Calculated properties

* AgRuCl₄ [P-1]: r²SCAN+rVV10 shifted to the HSE06 gap refractive index (589 nm, 14° from c) 1.71, refractive index for 589 nm light polarised at an angle of 48° to the b-axis 2.08, index of refraction at 25° to the a-axis for a wavelength of 589 nm 2.48
* C₄H₁₂Si [Pnma], external pressure of 8 GPa: DD-r²SCANH calculated minimum vertical band gap 9.600 eV